Calculated properties

Calculations on wurtsalt ZrZnN2 with PET-OMat-S+D3(BJ) (machine-learned potential) yield a conventional cell volume (Z = 1) of 48.89 Å³ and a volume per atom of 12.22 Å³.
With r²SCAN+rVV10, we obtain for Mo2O5 (C2/c) a cell volume V (Z = 4) of 319.5 Å³ and a volume per atom of 11.41 Å³.
With DFT (PBE), we obtain for In2BAs3 (I-4m2) a unit cell volume of 286.7 Å³ and a number of formula units Z of 2.
With DFT (PBEsol), we obtain for Sn2ZrPb3O9 (Pmm2) a cell volume (15 atoms) of 209.2 Å³.
Calculations on LuTaO4 (Pnc2) with r²SCANh yield a volume of the conventional unit cell (Z = 2) of 148.6 Å³.
Calculations on W2TiO6 (P21/c) with r²SCAN+U yield a unit-cell volume (Z = 8) of 812.2 Å³ and a volume per atom of 11.28 Å³.
Calculations on AgSrSi3 (Fmm2) with MACE-MPA-0 (machine-learned potential) yield a unit cell volume of 397.9 Å³, a number of formula units Z of 4 and a volume per atom of 19.90 Å³.
With r2SCAN meta-GGA, we obtain for Al3PdLa (I-4m2) a unit cell volume of 203.6 Å³ and a number of formula units Z of 2.
Calculations on Ti4InN2Se (Amm2) with r2SCAN meta-GGA yield a cell volume (Z = 2) of 220.9 Å³.
Calculations on In2Y2Se5S (Cm) with vdW-DF3-opt2 yield a unit cell volume of 560.5 Å³ and a number of atoms in the cell of 20.
With SevenNet-l3i5 (machine-learned potential), we obtain for AlInPSb (Pmm2) a volume of the conventional unit cell of 112.3 Å³ and a number of formula units Z of 1.
With r²SCAN+rVV10, we obtain for CsLi3Ba3Pt3 (P4/nmm) a volume of the unit cell of 609.4 Å³, a number of formula units Z of 2 and a volume per atom of 30.47 Å³.
With r2SCAN meta-GGA, we obtain for RuLa3Si3 (C2/m) a volume of the unit cell of 665.3 Å³, a number of formula units Z of 4 and a volume per atom of 23.76 Å³.
Calculations on Zn17Lu2 (R-3m) with AM05 yield a volume of the conventional unit cell (hexagonal axes, 57 atoms) of 821.0 Å³.
With r2SCAN meta-GGA, we obtain for K2Li4Te3 (P4/nmm) a unit cell volume (Z = 2) of 498.2 Å³ and a volume per atom of 27.68 Å³.
Calculations on Pt7PdSi4 (I-42m) with mBEEF yield a cell volume (Z = 2) of 358.5 Å³.
Calculations on KHf2N3 (P-3m1) with PET-OMat-S (machine-learned potential) yield a volume of the unit cell (Z = 1) of 84.13 Å³.
With PET-OMat-S (machine-learned potential), we obtain for Hf2Rh2Au (P4/mbm) a cell volume (Z = 2) of 179.1 Å³.
With HSE06 hybrid DFT, we obtain for LaPtAlSi2 (I4mm) a cell volume V (10 atoms) of 189.1 Å³ and a volume per atom of 18.91 Å³.
Calculations on Hg2Zn4Se2TeS3 (C2) with r2SCAN meta-GGA yield a unit-cell volume of 577.4 Å³, a number of atoms in the cell of 24 and a volume per atom of 24.06 Å³.
Calculations on PbPt8Re (P4/m) with DFT (PBE) yield a volume of the conventional unit cell (10 atoms) of 163.2 Å³.
With r²SCAN+rVV10, we obtain for CsNO3 (P31) a unit-cell volume of 756.4 Å³ and a number of atoms in the cell of 45.
Calculations on Sn4CuPd2 (R-3m) with r²SCAN+SOC yield a volume of the unit cell (hexagonal axes) of 436.1 Å³ and a number of atoms in the cell of 21.
With PBE+D3, we obtain for SnSSe (Pc) (remark: doubtful: it relaxed to a cell whose proportions differ from the given one's by over 8%) a unit cell volume of 355.8 Å³ and a number of atoms in the cell of 12.
Calculations on ZnIr2Si (P4/mmm) with rev-vdW-DF2 yield a unit cell volume of 54.30 Å³ and a number of formula units Z of 1.
Calculations on PdZn2 (P-3m1) with r2SCAN meta-GGA yield a cell volume (Z = 1) of 43.35 Å³.
With rigid-ion Morse (force field), we obtain for alpha-quartz SiO2 (P3121) a volume of the conventional unit cell (9 atoms) of 114.1 Å³ and a volume per atom of 12.68 Å³.
With SevenNet-0 (machine-learned potential), we obtain for Ga2CuAgTe3Se (P1) a conventional cell volume of 227.4 Å³ and a number of atoms in the cell of 8.
Calculations on Zn2AgCu2 (P4/mbm) with r2SCAN meta-GGA yield a volume of the unit cell (Z = 2) of 136.9 Å³.
With r²SCAN+rVV10, we obtain for LuAgRb2Cl6 (Fm-3m) a cell volume V of 1142 Å³ and a number of atoms in the cell of 40.
With SCAN+rVV10, we obtain for Nb6CN5 (P-31m) a cell volume of 127.6 Å³ and a number of atoms in the cell of 12.
Calculations on Na2PbS2 (P-3m1) with r2SCAN meta-GGA yield a unit-cell volume (5 atoms) of 121.8 Å³.